r²SCAN gives orthorhombic Rh₅GaAl₂ (Pbam, No. 55) a mean Bader basin volume (Rh) of 17.5 Å³, a mean Bader basin volume (Ga) of 10.3 Å³ and a mean Bader basin volume (Al) of 5.3 Å³.